Calculated properties

Calculations on orthorhombic NaPb5 in Cmmm, no. 65 with DFT (r2SCAN) yield a volumetric mass density of 9.76 g/cc, an energy above the lowest-energy combination of other phases of 9 meV/atom, a cohesive energy of 2.63 eV per atom and an electronic DOS g(EF) of 0.38 per eV per atom.
With DFT (r2SCAN), we obtain for cubic CsAu2As in Fd-3m, no. 227 a calculated minimum direct band gap of 1.53 eV.
With MACE-MPA-0 (machine-learned potential), we obtain for Cd2SSe in P-6m2 an average volume per atom of 22.3 A^3/atom.
Calculations on monoclinic KCuF5 in P21, no. 4 with DFT (r2SCAN) yield a heat of formation of -1.88 eV per atom.
With r2SCAN+rVV10, we obtain for cubic LiCa in Pm-3m, no. 221 a calculated band gap Eg of 0.00 eV.
Calculations on rhombohedral CoMn2NbO6 in R3, no. 146 with DFT (r2SCAN) yield a heat of formation of -2.13 eV per atom.
Calculations on trigonal B2NP in P3m1, no. 156 with DFT-PBEsol (remark: doubtful: the gap is so narrow that the bands may be inverted) yield an electron band mass of 0.40 m_0.
With PET-OMAD-S (machine-learned potential), we obtain for trigonal MgCd2Te3 in P3m1, no. 156 a C44 of 9.96 GPa, a VRH Poisson's ratio of 0.361, a polycrystalline P-wave velocity of 3.245 km s⁻¹, a speed of sound (shear waves, polycrystal) of 1.515 km s⁻¹ and a θD^el of 156.9 K.
With DFT-PBE, we obtain for a cubic ThPb3(110) slab in Pm-3m, no. 221 an E_vac − EF of 3.50 eV.
Calculations on LaY5O9 in Cm with DFT-PBE yield an electron band mass of 1.12 m_0.
With vdW-DF2, we obtain for tetragonal Tl2CdCl4 in I4/mmm, no. 139 (remark: without LO-TO splitting) a highest optical phonon frequency at Γ of 233 cm-1.
Calculations on RbTlWO4 in C2 with DFT (r2SCAN) (remark: without LO-TO splitting) yield a highest optical phonon frequency at Γ of 942 cm-1.
With RPBE, we obtain for cubic Ag3Sn in Pm-3m, no. 221 (remark: doubtful) a DOS within ~0.2 eV of EF of 0.305 states/eV per atom.
With r2SCAN, averaged at 300 K, we obtain for rhombohedral InCrHf2Se6 in R-3, no. 148 a ⟨mh*⟩ of 0.87 m_0.
With hybrid DFT (HSE06), we obtain for tetragonal Sr(HF2)F in P4/nmm, no. 129 a calculated band gap Eg of 9.32 eV.
Calculations on cubic TaAg3 in Pm-3m, no. 221 with DFT-PBEsol yield an average volume per atom of 17.1 A^3/atom.